Calculations on Ti2V2Al [I4/mmm] with DFT-r2SCAN yield an abs(CQ) for V of 2.28 MHz, a highest-frequency V NQR line of 0.486 MHz, a main component Vzz of the EFG tensor at Al of -0.83 ×10²¹ V/m², an Al-site field-gradient asymmetry parameter of 0.45, an abs(CQ) for Al of 2.94 MHz and a highest-frequency Al NQR line of 0.851 MHz.
With r2SCAN+rVV10, we obtain for K2La2USe6 [C2/m] an abs(CQ) for La of 28.3 MHz and a highest-frequency La NQR line of 6.06 MHz.
With r2SCAN+U, we obtain for CaCrF6 (calcium chromium fluoride) [R-3] an abs(CQ) for Cr of 38.8 MHz, a highest-frequency Cr NQR line of 19.4 MHz, a main component Vzz of the EFG tensor at F of 10.2 ×10²¹ V/m² and a F-site field-gradient asymmetry parameter of 0.28.
With DFT-r2SCAN, we obtain for Sr2Ni4Sn3Ge [P-4m2] an abs(CQ) for Ge of 39.0 MHz and a highest-frequency Ge NQR line of 6.50 MHz.
Calculations on NiCo2MnTe6 [R3] with DFT-r2SCAN yield an abs(CQ) for Mn of 5.52 MHz and a highest-frequency Mn NQR line of 1.66 MHz.
Calculations on C26H34Br2N2 [P-1] with r2SCAN+rVV10 yield an abs(CQ) for Br of 542 MHz and a highest-frequency Br NQR line of 271 MHz.
Calculations on Na2Ca2Ta3O10 [I4/mmm] with DFT-r2SCAN yield an abs(CQ) for Ca of 0.560 MHz and a highest-frequency Ca NQR line of 0.120 MHz.
With r2SCAN+rVV10, we obtain for FrTlCl2 (francium thallium chloride) [R-3m] an abs(CQ) for Cl of 0.465 MHz and a highest-frequency Cl NQR line of 0.233 MHz.
Calculations on CaRu2Si2 (calcium ruthenium silicide) [I4/mmm] with DFT-r2SCAN yield an abs(CQ) for Ru of 107 MHz, a highest-frequency Ru NQR line of 32.2 MHz, a main component Vzz of the EFG tensor at Si of 2.69 ×10²¹ V/m² and a Si-site field-gradient asymmetry parameter of 0.00.
With DFT-r2SCAN, we obtain for Li2Cu(AsO4)(CO3) [P2_1/m] an abs(CQ) for Cu of 102 MHz, a highest-frequency Cu NQR line of 52.1 MHz, a main component Vzz of the EFG tensor at C of 2.96 ×10²¹ V/m², a C-site field-gradient asymmetry parameter of 0.66, a main component Vzz of the EFG tensor at As of -4.83 ×10²¹ V/m² and an As-site field-gradient asymmetry parameter of 0.14.
Calculations on CuCoHfS4 (copper cobalt hafnium sulfide) [Imma] with DFT-r2SCAN yield an abs(CQ) for Co of 11.5 MHz, a highest-frequency Co NQR line of 2.46 MHz, a main component Vzz of the EFG tensor at Hf of 8.02 ×10²¹ V/m², a Hf-site field-gradient asymmetry parameter of 0.02, an abs(CQ) for Hf of 653 MHz and a highest-frequency Hf NQR line of 140 MHz.
Calculations on YMnCoGe2 (yttrium manganese cobalt germanide) [I-4m2] with DFT-r2SCAN yield an abs(CQ) for Ge of 36.0 MHz and a highest-frequency Ge NQR line of 5.74 MHz.
With DFT-r2SCAN, we obtain for CaCuIn3 intermetallic [Pnma] an abs(CQ) for Cu of 4.06 MHz and a highest-frequency Cu NQR line of 2.06 MHz.
Calculations on BaCo(PO4)F [P212121] with r2SCAN+U yield an abs(CQ) for Co of 87.0 MHz, a highest-frequency Co NQR line of 17.8 MHz, a main component Vzz of the EFG tensor at P of -0.68 ×10²¹ V/m², a P-site field-gradient asymmetry parameter of 0.51, a main component Vzz of the EFG tensor at F of 4.19 ×10²¹ V/m² and a F-site field-gradient asymmetry parameter of 0.55.
Calculations on Sc3ZnIn2 intermetallic [P4/mmm] with DFT-r2SCAN yield an abs(CQ) for In of 120 MHz and a highest-frequency In NQR line of 20.0 MHz.
With r2SCAN+U, we obtain for NiScF6 [R-3] an abs(CQ) for Sc of 1.73 MHz, a highest-frequency Sc NQR line of 0.371 MHz, a main component Vzz of the EFG tensor at F of 10.8 ×10²¹ V/m² and a F-site field-gradient asymmetry parameter of 0.08.